vdW-DF3-opt2 run on hexagonal Na3Sb finished: cell volume (8 atoms) = 231.0 Å³
r²SCAN run on Ge5SnSe4Te2 [Pmm2] finished: volume of the conventional unit cell = 297.8 Å³, number of formula units Z = 1, volume per atom = 24.82 Å³
MACE-MPA-0 (machine-learned potential) run on AgCuMgSnTe4 [I-4] finished: cell volume V = 522.2 Å³, number of formula units Z = 2, volume per atom = 32.63 Å³
r²SCAN+U run on Ba2CrTcO6 [Fm-3m] finished: unit-cell volume = 507.2 Å³, number of formula units Z = 4, volume per atom = 12.68 Å³
r²SCAN run on Os2TaIn [Fm-3m] finished: unit-cell volume = 258.7 Å³, number of atoms in the cell = 16, volume per atom = 16.17 Å³
GGA-PBEsol run on NiPdSi2 [P21/m] finished: cell volume = 106.3 Å³, number of formula units Z = 2
GGA-PBEsol run on Ti7In2B12 [P-6m2] finished: volume of the unit cell = 211.5 Å³, number of atoms in the cell = 21
HSE run on La2Zn2SbAsO2 [P2/m] finished: unit cell volume = 332.8 Å³, number of atoms in the cell = 16
r²SCAN run on Ta2NbSe3 [R32] finished: conventional cell volume (hexagonal axes, 18 atoms) = 318.0 Å³, volume per atom = 17.67 Å³
HSE run on In6PAs2Sb3 [Cm] finished: unit cell volume = 748.4 Å³, number of formula units Z = 2
r²SCAN run on CsK4GeO4(NH2) [C2] finished: cell volume (26 atoms) = 445.1 Å³
optB86b-vdW run on Tm(OH)3 [P63/m] finished: unit cell volume (14 atoms) = 114.9 Å³
BEEF-vdW run on SnO2 [P42/nmc] finished: unit cell volume (6 atoms) = 72.41 Å³, volume per atom = 12.07 Å³
GGA-PBE run on SrWO2N [Imma] finished: unit cell volume (20 atoms) = 256.2 Å³, volume per atom = 12.81 Å³
MACE-MPA-0 (machine-learned potential) run on AgCuTa2O6 [R32] finished: unit cell volume (hexagonal axes, Z = 3) = 357.4 Å³, volume per atom = 11.91 Å³
r²SCAN+rVV10 run on Mg5Be7As8 [Pm] finished: cell volume V = 329.0 Å³, number of formula units Z = 1
r²SCAN run on NaBa3Hf2Nb2O12 [P-4m2] finished: volume of the conventional unit cell = 277.0 Å³, number of formula units Z = 1
GGA-PBEsol run on HfTaAsP [P63mc] finished: unit cell volume = 139.1 Å³, number of formula units Z = 2
DFT-LDA run on TiCu [Pmma] finished: unit-cell volume = 52.79 Å³, number of atoms in the cell = 4
DFT-LDA run on GeSi7 [Cm] finished: unit-cell volume = 317.0 Å³, number of formula units Z = 2
r²SCAN run on Ti6MgS2 [P-62m] finished: unit cell volume = 140.6 Å³, number of formula units Z = 1, volume per atom = 15.62 Å³
r²SCAN run on Sc3SeS2 [P-3m1] finished: conventional cell volume = 111.4 Å³, number of formula units Z = 1
CHGNet 0.3.0 (machine-learned potential) run on tetrarooseveltite (BiAsO4) finished: unit-cell volume = 314.0 Å³, number of atoms in the cell = 24
r²SCAN run on K2NaIrO4 [I-4] finished: cell volume (Z = 2) = 267.0 Å³
r²SCAN run on TiCoPtAl [P4222] finished: cell volume (Z = 4) = 219.2 Å³, volume per atom = 13.70 Å³
HSE06+D3 run on PNO2F6 [C2/m] finished: unit cell volume (20 atoms) = 243.3 Å³
PET-OMat-S (machine-learned potential) run on CsBe4P3 [P4/mmm] finished: volume of the conventional unit cell (Z = 1) = 137.5 Å³
GGA-PBEsol run on Ti2Ge [P4/nmm] finished: volume of the unit cell (Z = 2) = 94.91 Å³
DFT-LDA run on Hg3In3As2PSe3 [Cm] finished: unit cell volume (24 atoms) = 649.1 Å³, volume per atom = 27.04 Å³
GGA-PBEsol run on WAs2 [Pa-3] finished: unit cell volume (Z = 4) = 232.4 Å³, volume per atom = 19.37 Å³
GGA-PBEsol run on Mg2Zn2SnHg3Te8 [C2] finished: cell volume V (32 atoms) = 1078 Å³
r²SCAN run on ZnNi(CN)2 [R3m] finished: cell volume (hexagonal axes) = 206.8 Å³, number of formula units Z = 3, volume per atom = 11.49 Å³